Calculated properties

Fm-3m ZrN(100) on I-4 ZnAl2Te4(100) by r²SCAN+rVV10 (remark: this method failed a lab check: work of separation) → ideal work of separation (W_sep) 0.761 J/m^2
C46H26Cl6 in #2 by HSE06 hybrid DFT → calculated minimum vertical gap between the valence and conduction bands 0.43 eV, calculated fundamental gap including spin–orbit effects 0.43 eV, calculated Eg^dir (with SOC) 0.43 eV
ZnRh6Ti5 in #71 by r2SCAN meta-GGA → ε2^inter(3 eV) 24, ε2^inter(5 eV) 11
PdNi2S4 in I41/amd, neutral Ni vacancy, 28-atom cell by DFT-LDA → near-Fermi-level density of states (DOS, window half-width ≈ 0.4 eV) 0.603 states/eV per atom
Au2CaGeSe4 in #23 by HSE06 hybrid DFT → calculated Eg 1.58 eV
CdSiF6 in #225, at a pressure of 16 GPa by AK13 → direction-averaged optical dielectric constant 1.824, orientationally averaged refractive index in the long-wavelength limit 1.350, ne − no 0.000
amorphous Sb5Se87Te8 by r²SCAN with HSE06's shift (remark: a learned potential made the glass; this method failed a lab check: Tauc gap, between like materials) → calculated Tauc band gap 0.997 eV
MgInBr3 in Pnma, (001) surface, 7.6 Å film by DFT-LDA → surface electron affinity χ 3.33 eV